First-principles data

r²SCAN+rVV10 gives tetragonal ZrO2 (001) deposited on ML MoTe2 (remark: this method missed its lab check) a bulk static εr of the film material along the surface normal of 18.1 and a bulk high-frequency dielectric constant of the film material along the film normal of 4.73.
LAK predicts that Cs2TeCl4Br2 in #139 has a formation enthalpy of -1.5 eV atom⁻¹.
r²SCAN+SOC predicts that La3BiTe3 in #148 (remark: The undoped crystal's own electrons and holes change the coefficient by 10 μV/K or more up to 10¹⁹ per cm³ at 600 K and up to 10²⁰ at 900 K, and the second set's often at heavier doping and lower temperature too. Those values, of which some even have their sign reversed, hang on the gap, and on giving electrons and holes the same relaxation time. r2SCAN usually makes a gap too narrow. HSE06 gives these bands a gap of 0.49 eV) has an equilibrium electron-hole pair density of the undoped crystal at 300 K of 1.6e+16 cm⁻³, an equilibrium electron-hole pair density of the undoped crystal at 600 K of 2.1e+18 cm⁻³ and an equilibrium electron-hole pair density of the undoped crystal at 900 K of 1.7e+19 cm⁻³.
r²SCAN+rVV10 with HSE06 band edges gives C15H13ClN2O2S in #2 an n-type doping limit below the CBM of 1.56 eV.